Simulation summary

Calculations on trigonal ZrCo2P2 (P-3m1, No. 164) (pressure: 3 GPa) with DFT (r2SCAN) yield a change in volume of -1.542 %.

Calculations on tetragonal HfNbO4 (I-4m2, No. 119) (pressure: 16 GPa) with DFT (r2SCAN) yield a change in volume of -10.82 %.

Calculations on rhombohedral ordered ZnS0.75Te0.25 (R3m, No. 160) (pressure: 6 GPa) with hybrid DFT (HSE06) yield a change in volume of -7.397 %.